Computed values

Q: What does MACE-MPA-0 (machine-learned potential) give for Rb5AgO2Te (P4/mmm, tetragonal)?
A: The volume of the unit cell (Z = 1) is 313.3 Å³ and the volume per atom is 34.81 Å³.